Formula, Symmetry, Theory, "n (λ = 589 nm, E at 18° to b)", Real part of the refractive index at 589 nm with the electric field 41° off the a axis, "Refractive index (589 nm, 25° from c)"
C14H9Cl3N2, No. 2, r²SCAN+rVV10 shifted to the HSE06 gap, 1.73, 1.91, 2.04